First-principles data

[DFT-r2SCAN] Cu2AgKBr4 (#23): volume of the conventional unit cell = 457.2 Å³, number of formula units Z = 2
[MS1] PdPt2La3Mg3 (#189): unit cell volume = 210.2 Å³, number of atoms in the cell = 9
[MS-PBEl] Zr2AuCu (Cmmm): cell volume (8 atoms) = 147.2 Å³
[DFT-r2SCAN] CuInW2O8 (C2/c): unit-cell volume (Z = 4) = 555.4 Å³